First-principles data

[r2SCAN meta-GGA] MgGa2HfO6 in R3: volume of the conventional unit cell (hexagonal axes, Z = 3) = 314.4 Å³
[DFT (PBE)] SnSi3O8 in P3: volume of the conventional unit cell = 216.1 Å³, number of formula units Z = 1
[r2SCAN meta-GGA] Ag4AuZn4 in I4/mmm: volume of the conventional unit cell = 283.7 Å³, number of atoms in the cell = 18
[r²SCAN+rVV10] AgCuPdSn in Pmmm: volume of the conventional unit cell (Z = 1) = 63.92 Å³, volume per atom = 15.98 Å³
[r²SCAN+rVV10] TlMoO3 in Pm-3m: volume of the conventional unit cell (5 atoms) = 62.55 Å³, volume per atom = 12.51 Å³
[r2SCAN meta-GGA] Ni5Ga6 in Immm: volume of the conventional unit cell (Z = 2) = 277.6 Å³
[EAM (force field)] CoCu6 in Fmmm (remark: doubtful: it relaxed to a cell whose proportions differ from the given one's by over 8%): volume of the conventional unit cell (Z = 4) = 342.6 Å³
[r2SCAN meta-GGA] Au2PtIn in P4/mmm: volume of the conventional unit cell (4 atoms) = 70.00 Å³, volume per atom = 17.50 Å³
[r2SCAN meta-GGA] Ni4B2P in Pnma: volume of the conventional unit cell (Z = 4) = 257.6 Å³
[GFN1-xTB (tight binding)] InGa2P3 in I-4m2: volume of the conventional unit cell = 281.1 Å³, number of atoms in the cell = 12
[r²SCAN+D3(BJ)] rock-salt SrS in Fm-3m: volume of the conventional unit cell = 217.3 Å³, number of formula units Z = 4, volume per atom = 27.16 Å³
[r2SCAN meta-GGA] TmHg2 in P6/mmm: volume of the conventional unit cell (3 atoms) = 68.91 Å³, volume per atom = 22.97 Å³
[DFT (PBEsol)] BaSr3Pt8Ge2Sb6 in Fmm2: volume of the conventional unit cell = 1777 Å³, number of atoms in the cell = 80
[PET-OMAD-S (machine-learned potential)] LiI in Fm-3m: volume of the conventional unit cell = 205.2 Å³, number of formula units Z = 4
[r2SCAN meta-GGA] HfRuPt2 in P4/mmm: volume of the conventional unit cell (Z = 1) = 62.48 Å³
[GFN1-xTB (tight binding)] W7Ta in P-4m2: volume of the conventional unit cell (8 atoms) = 138.3 Å³, volume per atom = 17.29 Å³